CuAu-I ordered InGaAs2 [P-4m2], Be on Ga's site next to S on As's site, an ordered alloy by HSE (remark: shallow levels aren't counted) -> only stable charge 0 e
TlZnAsSe [R3m, No. 160] by optB88-vdW -> density of states within about 0.2 eV of the Fermi level 0.044 states/eV per atom
Ti4P5 [I4/m, No. 87] by PET-OMat-S (machine-learned potential) -> volume 17 Å³ per atom
MnMg2Se3 [Imm2, No. 44], (100)-oriented surface, 4.2 Å thin film by HSE (remark: not the ground state) -> calculated band gap 3.3 eV
RhYSi2 [Cmcm, No. 63] by r²SCAN -> states at the Fermi level per eV per atom of its element (Y 4d) 0.59, states at the Fermi level per eV per atom of its element (Rh 4d) 0.33, states at the Fermi level per eV per atom of its element (Si 3p) 0.27
GaSbS [Cmc21] by r2SCAN+rVV10 -> nearest neighbours (Ga–S) 2.29 Å, nearest neighbours (Ga–Sb) 2.63 Å
Sr2TiO9P2 [Cc, No. 9], Li atom occupying a Sr lattice site (Li_Sr), Wyckoff position 4a (0, 0.38, 0.5) by r2SCAN with HSE06 band edges (remark: further charges may be stable) -> unpaired electrons (charge 0) 1, unpaired electrons (charge -1) 0.00
CuLi2As [P63/mmc, No. 194] by r2SCAN + SOC (remark: The undoped crystal's own electrons and holes change the coefficient by 10 μV/K or more up to 10²¹ per cm³ at 300 K, up to 10²¹ at 600 K and up to 10²¹ at 900 K, and the second set's often at heavier doping and lower temperature too. Those values hang on the overlap, and on giving electrons and holes the same relaxation time. r2SCAN can close a real gap. HSE06 gives these bands no gap) -> undoped conductivity over relaxation time (300 K) 89 ×10¹⁸ per Ω m s, undoped conductivity over relaxation time (600 K) 90 ×10¹⁸ per Ω m s, undoped conductivity over relaxation time (900 K) 93 ×10¹⁸ per Ω m s
Zn2Ni2Sr3P4 [P-3m1, No. 164] by r²SCAN -> mean Bader charge (Sr) 1.40 e, mean Bader charge (Ni) -0.21 e, mean Bader charge (Zn) 0.62 e, mean Bader charge (P) -1.26 e
CrLa2SbO7 [Imma, No. 74] by r2SCAN+U -> mean phonon frequency (La) 139 cm-1, mean phonon frequency (Cr) 278 cm-1, mean phonon frequency (Sb) 239 cm-1, mean phonon frequency (O) 419 cm-1
Cd3S2Te [Cm, No. 8], P1 ordered phase by GGA-PBEsol (remark: doubtful: it relaxed to a cell whose proportions differ from the given one's by over 8%) -> energy relative to the Imm2 order 11.54 meV/atom
ordered Sn0.75Ge0.25Se [Pmn21, No. 31] by r2SCAN+rVV10 -> nearest neighbours (Ge–Se) 2.58 Å, nearest neighbours (Sn–Se) 2.84 Å
AuAgTe2 [Immm, No. 71] by HSE -> calculated band gap with spin-orbit coupling 0.00 eV
InNi on amorphous Al2O3 by r²SCAN (remark: a learned potential made the glass; this method failed a lab check: effective work function on HfO₂) -> effective work function 3.985 eV
MnNa6Se4 [P63mc, No. 186], temperature: 300 K by r2SCAN+rVV10 -> lattice thermal conductivity within one 100 nm grain (a) 0.80 W/(m K), lattice thermal conductivity within one 100 nm grain (b) 0.80 W/(m K), lattice thermal conductivity within one 100 nm grain (c) 0.87 W/(m K)
Ce2CsBr6 [P-31m, No. 162] by r2SCAN+U -> energy of formation -2.1 eV per atom
lanthanum nitride [P63/mmc, No. 194] by r2SCAN0 -> calculated smallest direct gap 2.135 eV
Pt2Ba5O9 [P321, No. 150], C atom occupying an O lattice site (C_O), Wyckoff position 3f (0.15, 0, 0.5), growth conditions most favorable for the defect by r2SCAN with HSE06 band edges -> formation energy with Fermi level at valence band top (charge +2) 6.25 eV, formation energy with Fermi level at valence band top (charge +1) 6.82 eV, formation energy with Fermi level at valence band top (charge 0) 7.76 eV, formation energy with Fermi level at valence band top (charge -1) 9.43 eV, formation energy with Fermi level at valence band top (charge -2) 12.76 eV
single-layer phosphorene/Y(10-10) by r2SCAN+rVV10 (remark: the sheet didn't stay whole) -> unrelaxed work of separation 3.831 J/m², spacing 1.814 Å, work function of the contact 3.457 eV, change of vacuum level on adding the sheet 1.272 eV
InAg3Ba2 [Cm, No. 8] by r²SCAN -> width of hyperbolic range 0.00 eV, mean interband ε2 from 800 to 2500 nm 39
Pt2Rh3La [P6/mmm, No. 191] by r²SCAN -> mean Bader basin volume (La) 19.7 Å³, mean Bader basin volume (Rh) 17.0 Å³, mean Bader basin volume (Pt) 18.2 Å³
silicon, interstitial Si (Si_i), in the growth environment that most promotes this defect by r2SCAN with HSE06 band edges (remark: further charges may be stable) -> formation energy with Fermi level at valence band top (charge +2) 2.71 eV, formation energy with Fermi level at valence band top (charge +1) 3.46 eV, formation energy with Fermi level at valence band top (charge 0) 4.08 eV, formation energy with Fermi level at valence band top (charge -1) 5.19 eV, formation energy with Fermi level at valence band top (charge -2) 6.94 eV
Au4ScY [P4/mmm, No. 123] by r²SCAN -> shear modulus 46.4 GPa, Young's modulus 123 GPa, Poisson ratio 0.33, density 13 g/cm³, hydrostatic bulk modulus 118 GPa, universal anisotropy index 0.83
NbScC [Pmmn, No. 59] by r²SCAN -> shear modulus 82.5 GPa, Young's modulus 203 GPa, Poisson ratio 0.23, density 5.29 g/cm³, hydrostatic bulk modulus 112 GPa, universal anisotropy index 1.6
AsP [Cmc21], temperature: 300 by HSE06+D3 -> lattice thermal conductivity in its best direction at 300 K by the Boltzmann equation in HSE06 37.46 W/(m K), mean lattice thermal conductivity with one isotope of each element at 300 K by the Boltzmann equation in HSE06 19.01 W/(m K), share of the heat-carrying phonons' scattering that is by four-phonon collisions at 300 K by the Boltzmann equation in HSE06 11.0 %, free path beyond which half of the heat is carried at 300 K by the Boltzmann equation in HSE06 50.0 nm, lattice thermal conductivity along a at 300 K by the Boltzmann equation in HSE06 37.46 W/(m K), lattice thermal conductivity along b at 300 K by the Boltzmann equation in HSE06 4.60 W/(m K)
ordered W0.25Mo0.75C [Pmm2, No. 25] by LDA -> density of states within about 0.2 eV of the Fermi level 0.200 states/eV per atom
TiTl2LiCl6 [R-3, No. 148], (10-10)-oriented surface, 6.0 Å thin film by r2SCAN+rVV10 -> surface electron affinity 4.1 eV
CdCuAg2Cl6 [P1, No. 1] by r2SCAN+U -> electrons per atom (filled shells, Ag 4d) 9.9, band centre from the valence band top (filled shells, Ag 4d) -1.58 eV, electrons per atom (filled shells, Cu 3d) 9.4, band centre from the valence band top (filled shells, Cu 3d) -3.81 eV, electrons per atom (filled shells, Cd 4d) 10, band centre from the valence band top (filled shells, Cd 4d) -7.65 eV
FeB-type zirconium monogermanide by isotropic Eliashberg theory in r2SCAN -> superconducting temperature by isotropic Eliashberg theory in r2SCAN, with any correction for spin-orbit coupling 0.0 K
Ga2ZnTe3Se [P1, No. 1] by r2SCAN + SOC -> undoped Seebeck coefficient with scattering by density of states (600 K) -832 μV/K, undoped Seebeck coefficient with scattering by density of states (900 K) -573 μV/K
zincospiroffite (Zn2Te3O8) by HSE -> lattice thermal conductivity along a at 300 K by the Boltzmann equation in HSE06 1.63 W/(m K), lattice thermal conductivity along b at 300 K by the Boltzmann equation in HSE06 1.34 W/(m K), lattice thermal conductivity along c at 300 K by the Boltzmann equation in HSE06 1.69 W/(m K), free path beyond which half of the heat is carried at 300 K by the Boltzmann equation in HSE06 8.7 nm, mean lattice thermal conductivity with one isotope of each element at 300 K by the Boltzmann equation in HSE06 1.51 W/(m K), share of the heat-carrying phonons' scattering that is by four-phonon collisions at 300 K by the Boltzmann equation in HSE06 16.9 %
Al3B2P3As2 [R3m, No. 160] by HSE -> calculated band gap 1.1 eV